Simulation summary

- AlBAs2 (space group P-4m2, #115): PET-OMAD-S (machine-learned potential) S_298.15 92.92 J/(mol K)
- Li2RhGa (space group F-43m, #216): PET-OMAD-S (machine-learned potential) lowest Γ-point phonon frequency excluding acoustic modes (imaginary reported as negative) 183.3 cm^-1, isotropically averaged linear thermal expansion coefficient (TEC) at 300 K 14.49 ppm/K, Grüneisen γ(300 K) 1.400, heat capacity at constant pressure (300 K) 87.88 J/(mol K), S_298.15 103.68 J/(mol K)
- AgV2S4 (space group I4_1/amd, #141), double counting: fixed, kelvin: 600: PBEsol+DMFT at 600 K with a fixed double counting smaller of the magnetic-ion shares of the valence and conduction band edge states in DMFT, taken as 0 when no gap exists or a wide band sets it 0.0 %, electronic heat capacity coefficient by DMFT 63.0 mJ/(mol K²)
- Na2Ti5O11 (space group C2/m), element: Na: r²SCAN, harmonic, at constant volume harmonic phonon specific heat C_ph at 298 K using the r2SCAN functional 340 J/(mol K)
- RbLaNb2O7 (space group Ima2), element: Rb: a learned potential, harmonic, on a structure that the potential relaxed and DFT didn't ω_upper/ω_lower of the lowest phonon gap (MLIP, 1 if none) 1.02, zero-point energy from a machine-learned potential 61.1 meV per atom, vibrational entropy at 298 K by a learned potential 266 J/(mol K), rubidium phonon band centre from a machine-learned interatomic potential 62 cm^-1
- BaRu4Sb12 (space group Im-3): PBEsol, quasi-harmonic to first order, at constant pressure, with the electrons' part, if any PBEsol specific heat at constant pressure at 300 K 418 J/(mol K)
- CaSbO2I (space group I4mm, #107): PET-MAD, harmonic (on a structure that the potential relaxed and DFT didn't) ω_upper/ω_lower of the lowest phonon gap (MLIP, 1 if none) 1, zero-point energy from a machine-learned potential 43.7 meV per atom, vibrational entropy at 298 K by a learned potential 146.5 J/(mol K), lattice specific heat C_v at 298 K (harmonic phonons, ML potential) 109.0 J/(mol K)
- TaAl2B6 (space group R-3m, #166): DFT (PBEsol) isotropically averaged linear thermal expansion coefficient (TEC) at 300 K 8.054 ppm/K, Grüneisen γ(300 K) 1.762, heat capacity at constant pressure (300 K) 145.71 J/(mol K), S_298.15 120.78 J/(mol K)
- Ni3HgN (space group Pm-3m, #221): PBEsol, quasi-harmonic to first order, at constant pressure PBEsol specific heat at constant pressure at 300 K 114.5 J/(mol K)
- rock salt rubidium fluoride (RbF), at 1 GPa: DFT (PBEsol) isotropically averaged linear thermal expansion coefficient (TEC) at 300 K 28.17 ppm/K, Grüneisen γ(300 K) 1.553, heat capacity at constant pressure (300 K) 49.80 J/(mol K), S_298.15 78.36 J/(mol K) [experiment: RbF (Fm-3m) at ambient pressure: heat capacity = 50.51 J/(mol K) (298.15 K); RbF (NaCl structure, Fm-3m) at ambient pressure: Grüneisen parameter = 1.4 (from thermal data); RbF (cubic, Fm-3m) at ambient pressure: standard entropy = 75 J/(mol K) (298 K); RbF (rock-salt, Fm-3m) at ambient pressure: linear thermal expansion coefficient = 27 10⁻⁶/K]
- CsErZnTe3 (space group Cmcm), element: Cs: a learned potential, harmonic, on a structure that the potential relaxed and DFT didn't ω_upper/ω_lower of the lowest phonon gap (MLIP, 1 if none) 1, zero-point energy from a machine-learned potential 18.2 meV per atom, vibrational entropy at 298 K by a learned potential 283.2 J/(mol K), cesium phonon band centre from a machine-learned interatomic potential 55 cm^-1, 1D u_rms (Cs, 298 K, ML potential) 0.158 Å
- PrNi2As2 (space group I4/mmm, #139): a learned potential, quasi-harmonic to first order, at constant pressure, on a structure that the potential relaxed and DFT didn't constant-pressure heat capacity at 300 K from a machine-learning potential 121.0 J/(mol K)